Simulation summary

Crystal & Space group & Functional & Shear modulus [GPa] & Young's modulus [GPa] \\
\hline
CaNd$_3$Te$_4$ & R$\bar{3}$m & r2SCAN & 25 & 65 \\